First-principles data

Crystal; Symmetry; Method; Result
La2Ni3RuP4; P-4m2; r2SCAN meta-GGA; "energy above hull 61 meV/atom; cohesive energy 5.21 eV/atom; states at Fermi level 0.32 per eV per atom; unenhanced Sommerfeld coefficient 7.6 mJ/(mol K²); density 7.15 g/cm³"
V3Mn6AlGa2; No. 71; PBEsol+DMFT; electronic heat capacity coefficient γ 121.4 mJ/(mol K²)
NiMn4O8; No. 12; r²SCAN+U; "vibrational entropy (50 K) 9 J/(mol K); vibrational entropy (100 K) 38 J/(mol K); vibrational entropy (200 K) 120 J/(mol K); vibrational entropy (298 K) 200 J/(mol K); vibrational entropy (600 K) 390 J/(mol K); vibrational entropy (1000 K) 546 J/(mol K)"
beta-NiB4O7; -; r²SCAN+U; "vibrational entropy (50 K) 1 J/(mol K); vibrational entropy (100 K) 12 J/(mol K); vibrational entropy (200 K) 52 J/(mol K); vibrational entropy (298 K) 100 J/(mol K); vibrational entropy (600 K) 236 J/(mol K); vibrational entropy (1000 K) 368 J/(mol K)"